r²SCAN gives Ti4Ni15Al [P4/mmm, no. 123] a density of states at the Fermi level of 0.26 per eV per atom.

r²SCAN gives Zr4Fe2Al5 [P2/m, no. 10] a density of states at the Fermi level of 0.49 per eV per atom.

r²SCAN+rVV10 predicts that Ni2TiS3 [P2_1/m, no. 11] has a density of states at the Fermi level of 0.45 per eV per atom.

r²SCAN gives PdGa3Sn [P2_1/m, no. 11] a density of states at the Fermi level of 0.31 per eV per atom.